First-principles data

At the DFT-PBEsol level, monoclinic Mg$_2$NaKGe$_4$O$_{10}$F$_2$ [C2/m] shows a bulk elastic modulus of 46 GPa.